r2SCAN with HSE06 band edges gives the Se vacancy (V_Se) in yttrium copper selenide YCuSe2 [P2/m] (site 2n at 0.26 0.5 0.17, in the growth that favours it most) an E_f(q = +2, E_F = E_VBM) of 1.79 eV, an E_f(q = +1, E_F = E_VBM) of 2.70 eV, an E_f(q = 0, E_F = E_VBM) of 3.38 eV, an E_f(q = -1, E_F = E_VBM) of 5.15 eV and an E_f(q = -2, E_F = E_VBM) of 7.18 eV. r2SCAN with HSE06 band edges predicts that the Sc vacancy (V_Sc) in scandium indium oxide Sc4In2O9 [P-3c1] (site 4d at 1/3 2/3 0.31, in the growth that favours it most) has an E_f(q = -3, E_F = E_VBM) of 10.45 eV. r2SCAN+rVV10 with HSE06 band edges predicts that the Bi vacancy (V_Bi) in bismuth indium selenide BiInSe3 [Cmc2_1] (in the growth that favours it most) (remark: further charges may be stable) has an E_f(q = +1, E_F = E_VBM) of 0.69 eV, an E_f(q = 0, E_F = E_VBM) of 1.75 eV, an E_f(q = -1, E_F = E_VBM) of 2.23 eV and an E_f(q = -3, E_F = E_VBM) of 3.38 eV. r2SCAN+rVV10 with HSE06 band edges predicts that a Zn antisite on the Te site (Zn_Te) in zinc beryllium telluride ZnBeTe2 [Pmn2_1] (site 2a at 0 0.86 0.23, in the growth that favours it most) has an E_f(q = +2, E_F = E_VBM) of 2.04 eV, an E_f(q = +1, E_F = E_VBM) of 2.38 eV, an E_f(q = 0, E_F = E_VBM) of 3.18 eV, an E_f(q = -1, E_F = E_VBM) of 4.52 eV, an E_f(q = -2, E_F = E_VBM) of 6.30 eV and an E_f(q = -3, E_F = E_VBM) of 9.09 eV. r2SCAN with HSE06 band edges gives Ho on Y's site in YInO3 [P63cm] (site 2a at 0 0 0, in the growth that favours it most) (remark: further charges may be stable) an E_f(q = 0, E_F = E_VBM) of 0.12 eV. r2SCAN with HSE06 band edges gives substitutional Sn on the Bi site (Sn_Bi) in AgBi3O10P2 [P1] (site 1a at 0.18 0.59 0.07, in equilibrium with the phases into which the crystal would decompose) an E_f(q = 0, E_F = E_VBM) of 2.53 eV and an E_f(q = -1, E_F = E_VBM) of 3.87 eV. r2SCAN with HSE06 band edges predicts that a Si antisite on the N site (Si_N) in BaSi7N10 [Pc] (site 2a at 0.22 0.16 0.34, in the growth that favours it most) (remark: further charges may be stable) has an E_f(q = +3, E_F = E_VBM) of 0.15 eV, an E_f(q = +2, E_F = E_VBM) of 0.77 eV, an E_f(q = +1, E_F = E_VBM) of 2.07 eV, an E_f(q = 0, E_F = E_VBM) of 4.02 eV and an E_f(q = -1, E_F = E_VBM) of 7.17 eV. r2SCAN+rVV10 with HSE06 band edges predicts that substitutional C on the Sb site (C_Sb) in MgGeSb2 [I-42d] (in the growth that favours it most) has an E_f(q = 0, E_F = E_VBM) of 2.77 eV and an E_f(q = -1, E_F = E_VBM) of 2.79 eV. r2SCAN+rVV10 with HSE06 band edges predicts that the Ba vacancy (V_Ba) in rock-salt BaTe (in the growth that favours it most) has an E_f(q = -1, E_F = E_VBM) of 3.08 eV and an E_f(q = -2, E_F = E_VBM) of 3.84 eV. r2SCAN with HSE06 band edges predicts that substitutional Cl on the O site (Cl_O) in ordered Sr0.2Ca0.8O [C2/m] (site 2c at 0 0 0.5, in the growth that favours it most) (remark: further charges may be stable) has an E_f(q = +1, E_F = E_VBM) of -2.17 eV and an E_f(q = 0, E_F = E_VBM) of 2.97 eV. r2SCAN+rVV10 with HSE06 band edges gives substitutional Ni on the Sn site (Ni_Sn) in tin sulfide SnS2 [R-3m] (site 6c at 0 0 0.44, in the growth that favours it most) (remark: further charges may be stable) an E_f(q = +2, E_F = E_VBM) of 0.72 eV, an E_f(q = 0, E_F = E_VBM) of 0.99 eV, an E_f(q = -1, E_F = E_VBM) of 2.72 eV and an E_f(q = -2, E_F = E_VBM) of 5.06 eV. r2SCAN+rVV10 with HSE06 band edges gives interstitial H in AgCuInGaTe4 [I-4] (in the growth that favours it most) an E_f(q = +1, E_F = E_VBM) of 1.33 eV, an E_f(q = 0, E_F = E_VBM) of 2.35 eV and an E_f(q = -1, E_F = E_VBM) of 2.47 eV. r2SCAN with HSE06 band edges predicts that substitutional K on the Ba site (K_Ba) in ZnBaP2O7 [P-1] (in the growth that favours it most) (remark: further charges may be stable) has an E_f(q = 0, E_F = E_VBM) of 1.26 eV and an E_f(q = -1, E_F = E_VBM) of 2.75 eV. r2SCAN+rVV10 with HSE06 band edges gives F on Se's site in BaAg2SnSeS3 [P1] (in the growth that favours it most) an E_f(q = +1, E_F = E_VBM) of 1.64 eV and an E_f(q = -1, E_F = E_VBM) of 2.23 eV. r2SCAN with HSE06 band edges gives substitutional Cl on the O site (Cl_O) in Al5Lu3O12 garnet (in the growth that favours it most) an E_f(q = +1, E_F = E_VBM) of -1.51 eV and an E_f(q = -1, E_F = E_VBM) of 10.59 eV. r2SCAN with HSE06 band edges gives N vacancy in rock-salt ScN [Fm-3m] (in the growth that favours it most) (remark: further charges may be stable; Its formation energy is below zero at every Fermi level, so either the crystal takes up this defect in bulk, or a competing phase that would limit it isn't listed) an E_f(q = +2, E_F = E_VBM) of -2.32 eV. r2SCAN with HSE06 band edges predicts that substitutional F on the O site (F_O) in calcium tin oxide CaSnO3 [Pnma] (site 4c at 0.46 0.25 0.6, in the growth that favours it most) has an E_f(q = +1, E_F = E_VBM) of -2.41 eV and an E_f(q = 0, E_F = E_VBM) of 1.76 eV. r2SCAN+rVV10 with HSE06 band edges gives substitutional P on the S site (P_S) in Sb2S3 [C2/m] (site 4i at 0.15 0 0.17, in the growth that favours it most) an E_f(q = +1, E_F = E_VBM) of 0.79 eV, an E_f(q = 0, E_F = E_VBM) of 1.51 eV and an E_f(q = -1, E_F = E_VBM) of 1.61 eV. r2SCAN+rVV10 with HSE06 band edges gives the Al vacancy (V_Al) in strontium aluminum arsenide Sr3Al2As4 [C2/c] (in the growth that favours it most) (remark: further charges may be stable) an E_f(q = -3, E_F = E_VBM) of 4.16 eV. r2SCAN with HSE06 band edges gives Cl on O's site in Y2Mo4O15 [P21/c] (site 4e at 0.28 0.65 0.08, in the growth that favours it most) (remark: further charges may be stable) an E_f(q = +1, E_F = E_VBM) of -1.57 eV and an E_f(q = 0, E_F = E_VBM) of 1.95 eV. r2SCAN with HSE06 band edges predicts that a Ti antisite on the Pb site (Ti_Pb) in PX-phase TiPbO3 (in the growth that favours it most) (remark: further charges may be stable) has an E_f(q = +2, E_F = E_VBM) of -3.00 eV. r2SCAN with HSE06 band edges gives a N self-interstitial (N_i) in magnesium bismuth nitride Mg3BiN [Pm-3m] (in the growth that favours it most) an E_f(q = +1, E_F = E_VBM) of 2.95 eV, an E_f(q = 0, E_F = E_VBM) of 2.73 eV, an E_f(q = -1, E_F = E_VBM) of 3.20 eV and an E_f(q = -2, E_F = E_VBM) of 5.12 eV. r2SCAN+rVV10 with HSE06 band edges gives substitutional N on the S site (N_S) in strontium yttrium sulfide SrY2S4 [Cmcm] (site 8f at 0 0.27 0.61, in the growth that favours it most) (remark: further charges may be stable) an E_f(q = +3, E_F = E_VBM) of 1.57 eV, an E_f(q = +2, E_F = E_VBM) of 1.93 eV, an E_f(q = +1, E_F = E_VBM) of 2.70 eV, an E_f(q = 0, E_F = E_VBM) of 2.52 eV and an E_f(q = -1, E_F = E_VBM) of 3.11 eV. r2SCAN+rVV10 with HSE06 band edges gives substitutional Mg on the Li site (Mg_Li) in lithium calcium yttrium bromide LiCaYBr6 [P-31c] (in the growth that favours it most) (remark: further charges may be stable) an E_f(q = +1, E_F = E_VBM) of -3.40 eV, an E_f(q = 0, E_F = E_VBM) of 0.91 eV and an E_f(q = -1, E_F = E_VBM) of 6.62 eV. r2SCAN with HSE06 band edges predicts that a Na antisite on the K site (Na_K) in potassium sodium thorium oxide K3NaTh2O6 [C2/c] (site 4c at 0.25 0.25 0, in the growth that favours it most) has an E_f(q = 0, E_F = E_VBM) of 0.17 eV and an E_f(q = -2, E_F = E_VBM) of 11.44 eV. r2SCAN+rVV10 with HSE06 band edges predicts that substitutional N on the Te site (N_Te) in magnesium cadmium telluride MgCd2Te3 [Cc] (site 4a at 0.38 0.42 0.13, in the growth that favours it most) has an E_f(q = +1, E_F = E_VBM) of 3.31 eV, an E_f(q = 0, E_F = E_VBM) of 3.11 eV and an E_f(q = -1, E_F = E_VBM) of 3.20 eV. r2SCAN with HSE06 band edges gives substitutional Ba on the K site (Ba_K) in potassium lithium niobium oxide KLi4NbO5 [P-1] (in the growth that favours it most) an E_f(q = +1, E_F = E_VBM) of -3.37 eV and an E_f(q = 0, E_F = E_VBM) of 1.34 eV. r2SCAN with HSE06 band edges predicts that an interstitial H atom (H_i) in wurtz-stannite HgCu2SiSe4 (in the growth that favours it most) has an E_f(q = +1, E_F = E_VBM) of 0.93 eV and an E_f(q = -1, E_F = E_VBM) of 2.46 eV. r2SCAN with HSE06 band edges predicts that N on Se's site in LiGeSe2 [P-1] (site 2i at 0.29 0.78 0.4, in the growth that favours it most) (remark: further charges may be stable) has an E_f(q = 0, E_F = E_VBM) of 2.66 eV and an E_f(q = -1, E_F = E_VBM) of 3.47 eV. r2SCAN with HSE06 band edges predicts that the Se vacancy (V_Se) in AuAg3SeS [I2_13] (in the growth that favours it most) has an E_f(q = 0, E_F = E_VBM) of 0.94 eV and an E_f(q = -1, E_F = E_VBM) of 2.42 eV. r2SCAN with HSE06 band edges gives substitutional Li on the Zn site (Li_Zn) in clinopyroxene ZnCaGe2O6 (in the growth that favours it most) (remark: further charges may be stable) an E_f(q = 0, E_F = E_VBM) of 2.23 eV and an E_f(q = -1, E_F = E_VBM) of 3.21 eV. r2SCAN+rVV10 with HSE06 band edges gives N on Se's site in HgZn3Se4 [Pmn21] (site 4b at 0.24 0.66 0.36, in the growth that favours it most) an E_f(q = +1, E_F = E_VBM) of 3.90 eV, an E_f(q = 0, E_F = E_VBM) of 3.80 eV and an E_f(q = -1, E_F = E_VBM) of 3.86 eV.